First-principles data

SrCo2Ge2 (space group I4/mmm) | PBEsol | unit cell volume: 168.9 Å³ | number of atoms in the cell: 10
ScAlInTe4 (space group Imma) | PET-MAD-S 1.6 (machine-learned potential) | unit cell volume: 878.8 Å³ | number of formula units Z: 4
Cd3HgSTe3 (space group Pm) | r²SCANh | unit cell volume (8 atoms): 259.6 Å³
TaS2 (space group P-62c) | vdW-DF-cx | unit cell volume (42 atoms): 829.9 Å³